First-principles data

r²SCAN predicts that MgH2CdO2Cl2 in P3m1 (remark: without LO-TO splitting) has a highest zone-center phonon of 3740 cm⁻¹.